Simulation summary

compound & symmetry & functional & result \\
\hline
cubic perovskite GeTiO$_{3}$ & - & HSEsol & theoretical minimum direct band gap 3.103 eV; median energy of optical transitions 5.701 eV \\
Ni$_{5}$Ca$_{2}$Si$_{4}$ & Fmmm & r2SCAN & ΔH$_{f}$ -0.57 eV per atom \\